Computed values

r2SCAN meta-GGA gives Fe2Ni7Zn2 (space group P-1) a magnetic moment on the iron atom of 2.94 Bohr magnetons and a magnetic moment on the zinc atom of -0.04 Bohr magnetons.
r2SCAN meta-GGA gives Sc3Cu2Ga (space group P-3m1) an unscreened Drude plasma energy of 3.76 eV, a minimum unscreened plasma energy over polarizations of 3.62 eV, a lowest-energy plasmon of 13.48 eV, a solar-weighted absorptance of an optically thick sample of 48 %, a daylight transmission at 10 nm thickness of 36 % and a spectral width of the indefinite-permittivity range of 0.00 eV.
r2SCAN + spin-orbit coupling gives holes in Li3Sc(BO3)2 (space group P21/c) a S (900 K, doping 1e+18 cm⁻³) of 826 μV/K, a S (900 K, doping 1e+19 cm⁻³) of 628 μV/K, a S (900 K, doping 1e+20 cm⁻³) of 429 μV/K and a S (900 K, doping 1e+21 cm⁻³) of 232 μV/K.
r2SCAN meta-GGA predicts that Pd₂RhSn₄ (space group R3̄m) has a density of states at the Fermi level with spin-orbit coupling of 0.34 per eV per atom.
r2SCAN meta-GGA gives quaternary Heusler AlCoFeV (space group F4̄3m) a number of electrons in occupied 3d states per V atom of 3.9, a centroid of the occupied V 3d PDOS (E_F = 0) of -2.54 eV, a number of electrons in occupied 3d states per Fe atom of 7.0, a centroid of the occupied Fe 3d PDOS (E_F = 0) of -2.14 eV, a number of electrons in occupied 3d states per Co atom of 7.9 and a centroid of the occupied Co 3d PDOS (E_F = 0) of -2.63 eV.
r2SCAN with HSE06 band edges gives Hᵢ in ordered Cd₀.₅Zn₀.₅S (space group Pna2₁) (Δμ at the growth limit of lowest defect ΔH_f) a formation energy with the Fermi level at midgap of 1.58 eV.
r2SCAN meta-GGA gives Mg2Ta2Mo3N8 (space group Cmcm) a heat of formation of -1.03 eV/atom.
r2SCAN meta-GGA gives the (101) surface of LiBrO4·H2O (space group C2/c) (ending in half a plane of O over half a plane of O and H, from the bulk band edges) a valence band maximum below the vacuum level of 8.60 eV.
r2SCAN+rVV10 gives AsBiHg (space group Cmcm) a heat of formation of 0.04 eV/atom.
r2SCAN meta-GGA gives LaIrAsF (space group P4/nmm) an ε_2^inter(3 eV) of 16 and an ε_2^inter(5 eV) of 6.3.
r2SCAN+rVV10 predicts that C₁₄H₁₁NO₂S (space group P1̄) has an average C Bader charge of 0.00 e, an average H Bader charge of 0.08 e, an average O Bader charge of -1.37 e, an average N Bader charge of -1.13 e and an average S Bader charge of 3.04 e.
r2SCAN meta-GGA gives ordered ZnGa₁.₅Al₀.₅ (space group Cmmm) an electric field gradient V_zz at Zn of -4.09 ×10²¹ V/m², an EFG asymmetry parameter η at the Zn site of 0.27, an absolute value of eQV_zz/h at the zinc nucleus of 12.1 MHz, a highest NQR transition frequency for Zn of 3.57 MHz, an electric field gradient V_zz at Al of -2.13 ×10²¹ V/m² and an EFG asymmetry parameter η at the Al site of 0.00.
DFT (PBEsol) gives Ag3Tl2BiO6 (space group C2/m) (+0.8% biaxial strain in the (100) plane) a frequency of the lowest Γ-point optical mode (negative values denote imaginary frequencies) of 10.19 1/cm.
r2SCAN meta-GGA gives As₆Ge₅TeZn₄ (space group F4̄3m) a mass density of 5.35 g/cm³, a cohesive energy of 3.00 eV/atom and an electronic DOS g(E_F) of 0.013 per eV per atom.
r2SCAN+rVV10 gives O₁₃Sc₂Te₅ (space group P1̄) (evaluated at temperature T = 600 K) a lattice contribution to the thermal conductivity parallel to a of 1.7 W/mK, a phonon thermal conductivity along b of 1.3 W/mK and a lattice thermal conductivity along [001] of 1.2 W/mK.
r2SCAN meta-GGA gives NaO₆Si₂Y (space group P2₁/c) a DOS effective mass m_d* of the conduction band of 0.51 m_0, an effective density of states at the conduction band edge at room temperature of 9.1e+18 per cm³, an energy separation between the two lowest conduction bands of 0.64 eV, a hole effective mass m_p* of 6.2 m_0, a hole density-of-states effective mass of 11 m_0 and a N_V (300 K) of 9.7e+20 per cm³.